Computed values

Calculations on MnHg₃Br₈ (space group R3̄m) with r2SCAN+U+rVV10 yield a mean spins with what they induce (Mn) of 5 μB.
Calculations on FeLi₂Br₄ (space group Cmmm) with r2SCAN+U yield a mean spins with what they induce (Fe) of 4 μB.
With r2SCAN meta-GGA, we obtain for Mn₂CaP₂ (space group P3̄m1) a mean spins with what they induce (Mn) of 4.42 μB.
With r2SCAN+U, we obtain for Na3Co2SbO6 (space group C2/m) a mean spins with what they induce (Co) of 3 μB.